First-principles data

| Formula | Space group | Theory | Result |
|---|---|---|---|
| Zn2In2S5 | #160 | LAK | unit cell volume (hexagonal axes, Z = 3) 620.2 Å³ |
| CaRe2O8 (calcium perrhenate) | #12 | r2SCAN+rVV10 | unit cell volume 339.6 Å³; number of formula units Z 2 |
| gamma-manganese dioxide | #12 | r2SCAN+U | unit cell volume (Z = 6) 174.4 Å³; volume per atom 9.690 Å³ |
| Au4Sn3Sb | #25 | DFT-PBEsol | unit cell volume 173.2 Å³; number of atoms in the cell 8 |
| Ba4Co6SeO16 | #42 | PBE+U | unit cell volume 1981 Å³; number of atoms in the cell 108 |
| RaCo2N2 | #140 | DFT-r2SCAN | unit cell volume (Z = 4) 345.8 Å³ |
| hexagonal gallium nitride | - | GFN1-xTB (tight binding) | unit cell volume 51.85 Å³; number of atoms in the cell 4 |
| ZnLa2N2 | #139 | SOGGA | unit cell volume (10 atoms) 173.4 Å³ |
| TiNbN2 | #166 | optPBE-vdW | unit cell volume (hexagonal axes, Z = 3) 123.5 Å³ |
| α-strontium metasilicate | #15 | PET-OMat (a learned potential that was trained on PBE), at its own relaxed structure and not DFT's | unit cell volume 922.8 Å³; number of formula units Z 12 |
| TaNb2C3 | #187 | DFT-PBE | unit cell volume (Z = 2) 159.1 Å³ |
| CdMoTeO6 (cadmium telluromolybdate) | #113 | BLYP | unit cell volume 289.8 Å³; number of formula units Z 2; volume per atom 16.10 Å³ |
| SrNi3In2 | #191 | DFT-r2SCAN | unit cell volume 110.7 Å³; number of formula units Z 1 |
| Rb3AgMg4Sb4 | #107 | MS-B86bl | unit cell volume 836.2 Å³; number of formula units Z 2; volume per atom 34.84 Å³ |
| SrAlF6 | #225 | PET-MAD-S 1.6 (machine-learned potential) | unit cell volume 592.7 Å³; number of atoms in the cell 32 |
| FeSn (iron monostannide) | #65 | BEEF-vdW | unit cell volume 221.0 Å³; number of formula units Z 6 |